When trigonal SrMg2P2 [P-3m1] is calculated with PBEsol, the unit-cell volume is 113.8 Å³, the number of atoms in the cell is 5 and the volume per atom is 22.76 Å³. We ran PET-MAD-S 1.6 (machine-learned potential) on trigonal TaNb2RuN4 [P3m1] and found that its unit-cell volume (8 atoms) is 86.31 Å³ and its volume per atom is 10.79 Å³. We ran r²SCAN+rVV10 on chalcopyrite MgGeSb2 and found that its unit-cell volume (16 atoms) is 496.6 Å³. When trigonal Ti4Ni2C3 [P-3m1] is calculated with r2SCAN, the unit-cell volume (9 atoms) is 102.2 Å³. We ran LDA on Pb3Sn2Se2Te3 [C2] and found that its unit-cell volume (Z = 2) is 589.1 Å³ and its volume per atom is 29.46 Å³. We ran r2SCAN on tetragonal Ti2VPd [P42/mmc] and found that its unit-cell volume is 121.1 Å³ and its number of formula units Z is 2. When cubic Y4Rh3Pd9 [Pm-3m] is calculated with r2SCAN, the unit-cell volume (Z = 2) is 543.4 Å³. When orthorhombic BaSrTiSnO6 [Pmmm] is calculated with LDA, the unit-cell volume is 126.7 Å³ and the number of formula units Z is 1. We ran PBEsol on orthorhombic YNiC2 [Amm2] and found that its unit-cell volume is 94.48 Å³, its number of atoms in the cell is 8 and its volume per atom is 11.81 Å³. We ran rigid-ion Morse (force field) on Ge3SnO8 [Pmmm] and found that its unit-cell volume is 120.4 Å³ and its number of atoms in the cell is 12. We ran LDA on CaF2-type nickel disilicide and found that its unit-cell volume is 153.6 Å³ and its number of formula units Z is 4. When CuAu3Ag6 [C2] is calculated with r2SCAN, the unit-cell volume is 337.0 Å³ and the number of formula units Z is 2.